Simulation summary

LDA run on cubic rhenium monosilicide (ReSi) [No. 198] finished: volume of the conventional unit cell (Z = 4) = 106.1 Å³
PBEsol run on cubic InSr₃O [No. 221] finished: cell volume = 136.7 Å³, number of atoms in the cell = 5
r2SCAN run on Mn2O3 [R-3] finished: cell volume V (hexagonal axes) = 300.9 Å³, number of formula units Z = 6
PET-OMat-S (machine-learned potential) run on cubic lanthanum monoantimonide (LaSb) [No. 216] finished: conventional cell volume = 387.4 Å³, number of atoms in the cell = 8
r2SCAN run on ZnSiP2 [P3m1] finished: cell volume V (Z = 1) = 76.30 Å³
r2SCAN+rVV10 run on K3BP2 [Immm] finished: unit cell volume (Z = 2) = 346.6 Å³
r2SCAN+rVV10 run on monoclinic GeSbO₇As [No. 4] finished: unit cell volume = 283.4 Å³, number of formula units Z = 2
r2SCAN+D3(BJ) run on rhombohedral Y₂N [No. 166] finished: unit cell volume (hexagonal axes) = 374.4 Å³, number of atoms in the cell = 18, volume per atom = 20.80 Å³
vdW-DF2 run on monoclinic NaSb [No. 14] finished: cell volume V = 516.0 Å³, number of formula units Z = 8, volume per atom = 32.25 Å³
PBEsol+U run on monoclinic zirconium(IV) silicate (ZrSiO₄) [No. 14] finished: conventional cell volume = 120.6 Å³, number of atoms in the cell = 12
r2SCAN run on trigonal In₂Zn₂Ba₃Ge₄ [No. 164] finished: unit cell volume = 308.4 Å³, number of atoms in the cell = 11
r2SCAN run on tetragonal PbAg₂Br₄ [No. 139] finished: unit cell volume (14 atoms) = 409.1 Å³
PBEsol run on Ta3NbSe10 [Pm] finished: unit cell volume = 385.3 Å³, number of formula units Z = 1
r2SCAN run on orthorhombic ZnPt₃ [No. 65] finished: cell volume (8 atoms) = 118.4 Å³, volume per atom = 14.80 Å³
HSE06 run on Rb2AlGaSe3S [P1] finished: conventional cell volume (8 atoms) = 257.9 Å³
PBEsol run on cubic SnAg₂Pd [No. 225] finished: unit cell volume (Z = 4) = 277.2 Å³
rigid-ion Morse (force field) run on Ruddlesden-Popper Sr2ZrO4 [I4/mmm] finished: conventional cell volume = 221.7 Å³, number of atoms in the cell = 14
LDA run on hexagonal LaH₃O₃ finished: cell volume V (Z = 2) = 134.0 Å³
GFN1-xTB (tight binding) run on InAl4As4Sb [I-4m2] finished: unit cell volume = 463.8 Å³, number of atoms in the cell = 20, volume per atom = 23.19 Å³
SevenNet-0 (machine-learned potential) run on tetragonal Ti₃Sr₄O₁₀ [No. 139] finished: cell volume (34 atoms) = 440.9 Å³, volume per atom = 12.97 Å³
optPBE-vdW run on orthorhombic AgMgCsO₂ [No. 67] finished: volume of the conventional unit cell (Z = 4) = 398.8 Å³
PET-OMat-S (machine-learned potential) run on PtCoGe [F-43m] finished: unit-cell volume = 182.4 Å³, number of formula units Z = 4, volume per atom = 15.20 Å³
PW91 run on zinc-blende copper monoiodide finished: cell volume (8 atoms) = 224.5 Å³
BLYP run on MgMoAu2 [P4/mmm] finished: volume of the unit cell = 71.40 Å³, number of atoms in the cell = 4, volume per atom = 17.85 Å³